Calculated properties

At the r2SCAN shifted to the HSE06 gap level, NaTlIrF6 (space group P-31c) shows a refractive index in the long-wavelength limit of 1.61, an ε∞ of 2.60, a n at 589 nm of 1.66, a double refraction at long wavelengths of 0.008, a birefringence at 589 nm of 0.033 and a direct optical absorption onset E_onset at 1 μm⁻¹ of 1.95 eV.
According to r2SCAN+rVV10 shifted to the HSE06 gap, monoclinic RbBiCl4 (space group C2/c, no. 15) has a refractive index in the long-wavelength limit of 1.84, an ε∞ of 3.38, a n at 589 nm of 1.89, a double refraction at long wavelengths of 0.067, a birefringence at 589 nm of 0.070 and an Abbe number (νd) of 21.
According to r2SCAN+rVV10 shifted to the HSE06 gap, rhombohedral Na2BiGaBr6 (space group R3, no. 146) has a refractive index in the long-wavelength limit of 2.12, an ε∞ of 4.48, a n at 589 nm of 2.27, a double refraction at long wavelengths of 0.010, a birefringence at 589 nm of 0.011 and an Abbe number (νd) of 7.8.
At the r2SCAN+rVV10 shifted to the HSE06 gap level, orthorhombic InAlP2S8 (space group P222, no. 16) shows a refractive index in the long-wavelength limit of 2.07, an ε∞ of 4.30, a n at 589 nm of 2.15, a double refraction at long wavelengths of 0.129, a birefringence at 589 nm of 0.137 and an Abbe number (νd) of 21.